DFT results

| Compound | Symmetry | Case | Functional | Result |
|---|---|---|---|---|
| BaMg2Cu2 | I4/mmm, #139 | -0.75% strain applied along the [001] axis | PBEsol | mean atomic volume 22.7 A^3/atom |
| Cu3Zn | Pm-3m | - | r²SCAN | bulk modulus B_0 149 GPa |